Computed values

Calculations on the neutral point defect Co_Sn in Sn2CoZr6 (P-62m) (27-atom cell, from the pure elements) with DFT-r2SCAN yield a formation energy of 2.2 eV. Calculations on NbTi3N4 (Pm-3m) with DFT-r2SCAN yield an average phonon frequency of the Ti atoms of 221 1/cm, an average phonon frequency of the Nb atoms of 175 1/cm and an average phonon frequency of the N atoms of 517 1/cm. Calculations on SrGe2 (Pnma) with DFT-r2SCAN yield a band gap pressure coefficient of -80.7 meV/GPa, a theoretical volume deformation potential of the band gap aV of 2.91 eV, a theoretical direct band gap deformation potential ∂Eg,dir/∂ln V of 2.26 eV and a bulk modulus of 36.0 GPa. Calculations on Cu2Y2Se (R-3m) with DFT-r2SCAN yield an elastic constant C11 of 126 GPa, an elastic constant C12 of 72.7 GPa, an elastic constant C13 of 55.3 GPa, an elastic constant C33 of 109 GPa, an elastic constant C44 of 20.8 GPa and an elastic constant C14 of 1.3 GPa. Calculations on AlPd2LaMg (P4/nmm) with SevenNet-0 (machine-learned potential) yield a Voigt–Reuss–Hill shear modulus of 11.46 GPa, an aggregate Young's modulus Y (VRH) of 32.71 GPa, an elastic stiffness constant C11 of 86.52 GPa, an elastic stiffness constant C12 of 59.44 GPa, an elastic stiffness constant C13 of 74.84 GPa and an elastic stiffness constant C33 of 92.82 GPa. With DFT-r2SCAN, we obtain for CrMoTa6 (I4/mmm) an unscreened intraband plasma energy of 6.28 eV, a smallest principal Drude plasma energy ħω_p of 5.22 eV, a lowest plasmon energy of 22.24 eV, a quasi-static Q_LSPR (−ε1/ε2) at 633 nm of 0.03, an opaque-surface solar absorptance α_sol of 37 % and a luminous transmittance of a 10 nm thick film of 25 %. With DFT-r2SCAN, we obtain for AgBS2O8 (P4/ncc) a static dielectric constant of 10. With HISS, we obtain for AuCa2 (Cmce) (+0.5% uniaxial strain along [100]) a cell volume per atom of 35 Å³ per atom. Calculations on Ti2MnGeO6 (R3) with r2SCAN+U yield a dNN(Ti–O) of 1.86 angstrom, a dNN(Ge–O) of 2.00 angstrom and a dNN(Mn–O) of 2.12 angstrom. Calculations on Ga3Pt4Ca2As (P-4m2) with DFT-r2SCAN yield a partial DOS of Ca 3d states at EF per eV and Ca atom of 0.28, a partial DOS of Pt 5d states at EF per eV and Pt atom of 0.17, a partial DOS of Ga 4s states at EF per eV and Ga atom of 0.051, a partial DOS of Ga 4p states at EF per eV and Ga atom of 0.35, a partial DOS of As 4s states at EF per eV and As atom of 0.020 and a partial DOS of As 4p states at EF per eV and As atom of 0.20. With DFT-r2SCAN, we obtain for Nb3CuSe6 (P63/mcm) a K0 of 70 GPa. Calculations on Y2RuAg (P4/mmm) with DFT-r2SCAN yield a partial DOS of Y 4d states at EF per eV and Y atom of 0.53, a partial DOS of Ru 4d states at EF per eV and Ru atom of 0.36 and a partial DOS of Ag 4d states at EF per eV and Ag atom of 0.045.